Computed values

| compound | space group | case | functional | remark | result |
|---|---|---|---|---|---|
| VCdI4 | C2/m | - | optB88-vdW | - | average electron effective mass 0.45 m₀ |
| triclinic Sn4Na8O11 | No. 1 | - | r2SCAN | - | Sn–O nearest-neighbor distance 2.09 Å; Na–O nearest-neighbor distance 2.28 Å |
| La2ZnTe | Cmcm | - | r2SCAN+rVV10 | - | mean Bader atomic volume of lanthanum 26.7 Å3; mean Bader atomic volume of zinc 30.3 Å3; mean Bader atomic volume of tellurium 40.9 Å3 |
| MoNbS2Se2 | Amm2 | - | rVV10 | - | volume per atom 20.7 Å3/atom |
| rhombohedral Lu6IO12 | No. 148 | - | HSE06 | - | largest magnitude of the magnetisation integrated over one O-centred atomic sphere 0.13 μ_B; largest magnitude of the magnetisation integrated over one I-centred atomic sphere 0.11 μ_B |
| Rb2Ag2PaSe4 | C2/m | - | r2SCAN+rVV10 | - | hull distance 0.0 meV per atom; cohesive energy 4.04 eV/atom; crystallographic density Dx 6.13 g/cc; formation energy with SOC -1.183 eV/atom |
| orthorhombic VCrO4 | No. 63 | temperature: 300 | Boltzmann equation in PET-OMat, on a structure that the potential relaxed and DFT didn't | without scattering by spins | lattice thermal conductivity along the b axis at 300 K from the Boltzmann transport equation with a machine-learning potential 20.38 W/mK; lattice thermal conductivity along the c axis at 300 K (BTE, MLIP) 22.67 W/mK |
| orthorhombic Al5Ag7La | No. 44 | - | r2SCAN | - | spectral width of the hyperbolic regime 0.00 eV; ⟨ε2^inter⟩ (800–2500 nm) 54 |